{"compound": "Ag₂HfSe₄Tl₂", "space_group": "P4₂/mcm, No. 132", "method": "r2SCAN+rVV10", "magnetic moment [μB per formula unit]": 0.00}
{"compound": "BFe₂O₅Sc", "space_group": "Pbam, No. 55", "method": "r2SCAN+U", "total spin moment [μB per formula unit]": 4.00}
{"compound": "Cs₂I₅LiPd", "space_group": "P4/mmm, No. 123", "method": "r2SCAN+rVV10", "net magnetic moment per formula unit [μB]": 0.00}
{"compound": "titanium monoboride", "space_group": "Pnma, No. 62", "method": "revPBE", "magnetic moment [μB/formula unit]": 0.00}
{"compound": "In₂N₄SiZn", "space_group": "I4̄2m, No. 121", "method": "r2SCAN", "net magnetic moment per formula unit [μB]": 0.00}
{"compound": "BiO₃Tl₃", "space_group": "R3, No. 146", "method": "r2SCAN", "magnetic moment per formula unit [μB]": 0.00}
{"compound": "H₆Mg₃Os", "space_group": "Cc, No. 9", "method": "r2SCAN", "magnetic moment [μB per formula unit]": 0.00}
{"compound": "ZrTiSe3", "space_group": "C2/m", "method": "r2SCAN", "magnetic moment [μB per formula unit]": 0.00}
{"compound": "AgBe2Au3O8", "space_group": "P21/m", "method": "r2SCAN+rVV10", "total spin moment [μB/formula unit]": 0.00}
{"compound": "CuNiVO4", "space_group": "Cmcm", "method": "r2SCAN", "magnetic moment [μB per formula unit]": 0.00}
{"compound": "ZnSO4", "space_group": "Pnma", "method": "r2SCAN", "net moment [μB/formula unit]": 0.00}
{"compound": "Ag2NiO2", "space_group": "R-3m", "method": "r2SCAN", "remark": "other calculations of this phase find no net moment", "net magnetic moment [μB/formula unit]": 1.05}
{"compound": "AgPbTm", "space_group": "P6̄2m, No. 189", "method": "r2SCAN", "remark": "4f moments left out", "total spin moment per formula unit [μB]": 0.00}
{"compound": "Mn₃O₇Zn", "space_group": "R3̄, No. 148", "method": "r2SCAN", "remark": "the magnetic order is undecided", "total magnetic moment [μB/formula unit]": 9.00}
{"compound": "AlAs₂Cs₂K", "space_group": "Ibam, No. 72", "method": "r2SCAN+rVV10", "magnetic moment [μB per formula unit]": 0.00}
{"compound": "Cs₂I₅Pd", "space_group": "P4/mmm, No. 123", "method": "r2SCAN", "net moment [μB per formula unit]": 0.00}
{"compound": "Mn2GeSe4", "space_group": "Cmmm", "method": "LDA", "remark": "not the ground state", "net magnetic moment [μB per formula unit]": 0.00}
{"compound": "Fe₂MgMnN", "space_group": "P4/mmm, No. 123", "method": "LDA+SOC", "remark": "another spin order may be lower", "magnetic moment [μB/formula unit]": 3.21}
{"compound": "Al₂CoRu₂", "space_group": "I4/mmm, No. 139", "method": "TASK", "remark": "another spin order may be lower", "net moment per formula unit [μB]": 3.44}
{"compound": "AlCu₈In₇S₈Se₈", "space_group": "C2, No. 5", "method": "HSEsol", "magnetic moment [μB/formula unit]": 0.00}
{"compound": "AlAuTe₂", "space_group": "I4̄2d, No. 122", "method": "r2SCAN+D4", "total spin moment [μB/formula unit]": 0.00}
{"compound": "Fe₇Ga", "space_group": "Fm3̄m, No. 225", "method": "r2SCAN", "total spin moment [μB/formula unit]": 18.87}
{"compound": "NaSeSr₂", "space_group": "P4/nmm, No. 129", "method": "r2SCAN", "total magnetic moment per formula unit [μB]": 0.00}
{"compound": "C₄CrMoSi₂", "space_group": "P3m1, No. 156", "method": "PBEsol", "remark": "another spin order may be lower", "magnetic moment [μB per formula unit]": 1.11}
{"compound": "CuAl2-type diiron boride", "method": "PBE", "total spin moment per formula unit [μB]": 3.69}
{"compound": "CoFe₅PdPt₃", "space_group": "Pmm2, No. 25", "method": "r2SCAN", "remark": "another spin order may be lower", "magnetic moment [μB/formula unit]": 19.06}
{"compound": "GeO₅PV", "space_group": "Pna2₁, No. 33", "method": "HSE06", "net magnetic moment [μB per formula unit]": 0.00}
{"compound": "HgRb₂Se", "space_group": "Fm3̄m, No. 225", "method": "r2SCAN+rVV10", "magnetic moment per formula unit [μB]": 0.00}
{"compound": "CrF₆Ga", "space_group": "P3̄, No. 147", "method": "MN15", "remark": "another spin order may be lower", "net magnetic moment per formula unit [μB]": 3.00}
{"compound": "PbIn32Sn8S31", "space_group": "P1", "method": "HSEsol", "total magnetic moment [μB/formula unit]": 0.00}
{"compound": "I₂Pb₂S₃Sn₂", "space_group": "P3̄m1, No. 164", "method": "r2SCAN+rVV10", "total spin moment [μB/formula unit]": 0.00}
{"compound": "Co₃Ge₆IrTe₂", "space_group": "P1, No. 1", "method": "r2SCAN", "remark": "the magnetic order is undecided", "net moment [μB per formula unit]": 1.04}